Calculated properties

compound  space group  system  functional  strain normal to the (0001) plane [%]
ordered In0.2Al0.8P0.8Sb0.2  R3m, #160  under biaxial strain of +3% in the (0001) plane  DFT-HSE06  -1.462
Hf2NbMo3  R-3m  -1% biaxial strain in the (0001) plane  DFT-r2SCAN  0.950
ordered In0.25Al0.75As0.5Sb0.5  R3m, #160  under biaxial strain of -1.5% in the (0001) plane  DFT-HSE06  0.804
AlInScN3  P3m1, #156  under biaxial strain of +2% in the (0001) plane  DFT-r2SCAN  -0.825